DFT results

HoK3Si3O9 (space group Pmn2_1); DFT (r2SCAN); formation energy: -2.96 eV atom⁻¹
Li$_{3}$Cl$_{2}$At (space group Imm2); PET-MAD-S 1.6 (machine-learned potential); formation energy: -1.80 eV atom⁻¹
Ag2PtMoTe6 (space group P3m1); r²SCAN+rVV10; formation energy: -0.10 eV atom⁻¹
half-Heusler ZrPdGe; AM05; formation energy: -0.81 eV atom⁻¹